Calculated properties

Formula, Symmetry, Functional, Result
Ta4TiGa4Sr7O24, R3, r2SCAN, "unit cell volume (hexagonal axes, 120 atoms) 1477 Å³"
InTe, Cm, vdW-DF-C09, cell volume (Z = 4) 283.5 Å³
ottemannite Sn2S3, -, LDA, unit-cell volume (Z = 4) 442.3 Å³
Ti2CS2, I4/mmm, rev-vdW-DF2, unit-cell volume (10 atoms) 174.1 Å³; volume per atom 17.41 Å³
WTa2B6, R-3m, PET-OMAD-S (machine-learned potential), "unit cell volume (hexagonal axes, 27 atoms) 240.6 Å³; volume per atom 8.912 Å³"
Pd4Ge, P2/m, BEEF-vdW, unit-cell volume (Z = 1) 83.29 Å³; volume per atom 16.66 Å³
IrRhP, Pnma, r2SCAN, volume of the unit cell 162.8 Å³; number of atoms in the cell 12
BeNi4Ta, P4/nmm, r2SCAN, conventional cell volume 130.9 Å³; number of atoms in the cell 12; volume per atom 10.91 Å³
Sr2SiO4, I4/mmm, r2SCAN, volume of the unit cell 168.0 Å³; number of formula units Z 2; volume per atom 12.00 Å³
TiHfCN, P4/mmm, PBE, cell volume V 44.66 Å³; number of formula units Z 1; volume per atom 11.16 Å³
AuNa2K3O2Te, P-4m2, PBEsol, conventional cell volume (Z = 1) 237.9 Å³
Al8GdCa3, R3m, PBE+U, "conventional cell volume (hexagonal axes, Z = 3) 763.6 Å³; volume per atom 21.21 Å³"
Al2S2Te, I41md, r2SCAN, cell volume (Z = 4) 513.4 Å³
Hf4O, Fdd2, MACE-MPA-0 (machine-learned potential), unit cell volume 736.6 Å³; number of formula units Z 8; volume per atom 18.42 Å³
BaRh2Ga5, C2/m, HSE06, volume of the conventional unit cell (Z = 2) 319.0 Å³
Al2S3, R-3c, r2SCAN, "unit cell volume (hexagonal axes, Z = 6) 517.2 Å³"
Ga2NP, R3m, BEEF-vdW, "volume of the unit cell (hexagonal axes, 24 atoms) 391.2 Å³"
Mg2SnS2Te, I4/mmm, r2SCAN, cell volume V 283.1 Å³; number of formula units Z 2
Rh2IrVY2, C2/m, PBEsol, cell volume V 207.0 Å³; number of atoms in the cell 12; volume per atom 17.25 Å³
Sn2HfS6, P-3m1, LDA, cell volume V (9 atoms) 193.0 Å³; volume per atom 21.45 Å³
Hg2CdTe3, C222, Stillinger-Weber (force field), unit cell volume (24 atoms) 811.0 Å³
PdCo2Si6, P-3m1, MACE-MPA-0 (machine-learned potential), unit cell volume (9 atoms) 126.0 Å³
In5CuY, P4/mmm, SevenNet-l3i5 (machine-learned potential), volume of the conventional unit cell 167.5 Å³; number of atoms in the cell 7
Bi2Pb2Te5, P-3m1, r2SCAN+rVV10, volume of the unit cell 317.1 Å³; number of formula units Z 1
W2Cs3N5, I41, r2SCAN, unit cell volume 1859 Å³; number of formula units Z 8
FrBaAs, Pnma, r2SCAN+rVV10, volume of the conventional unit cell 494.0 Å³; number of formula units Z 4; volume per atom 41.17 Å³
NiZrF6, Fm-3m, PW91, cell volume V 521.0 Å³; number of formula units Z 4
PtNi3Ta6, Amm2, EAM (force field), unit cell volume 311.3 Å³; number of formula units Z 2; volume per atom 15.57 Å³
Pt3BiIn6, Cm, PBEsol, unit cell volume (20 atoms) 469.3 Å³
L10 CoPt, P4/mmm, TM, volume of the unit cell 26.10 Å³; number of atoms in the cell 2; volume per atom 13.05 Å³
CoPTe, P213, WC, conventional cell volume (12 atoms) 192.8 Å³
ordered CdS0.8Se0.2, I4/m, PBEsol, unit cell volume (20 atoms) 402.2 Å³